Computed values

[r²SCAN] La3ScS6 (Pnnm, no. 58), at 300 K: lattice thermal conductivity (kL) = 2.0 W/(m K), lattice thermal conductivity κ_pure of isotopically pure material = 2.0 W/(m K), κL at 100 nm grain size = 1.6 W/(m K), phonon thermal diffusivity = 1.2 mm²/s, ρc_v = 1.62 MJ/(m³ K), anharmonic linewidth/frequency (heat-capacity-weighted, %) = 2.0
[r²SCAN] Ca2TiPt3Ge4 (P-4m2, no. 115): interband ε2 at 3 eV = 8.1, interband ε2 at 5 eV = 7.5